Nb$_4$W$_3$ [C2/m] by PBEsol+DMFT -> linear specific heat coefficient γ 11.011 mJ/(mol K²)
Co3Pt2 [P-3m1] by PBEsol+DMFT -> linear specific heat coefficient γ 88.40 mJ/(mol K²)
Y$_3$NiLi$_2$Al$_3$ [P$\bar{6}$2m] by PBEsol+DMFT -> linear specific heat coefficient γ 22.383 mJ/(mol K²)
BaPbNb2O6 [Fm-3m], at 7.5 GPa by PBEsol+DMFT -> linear specific heat coefficient γ 10.36 mJ/(mol K²)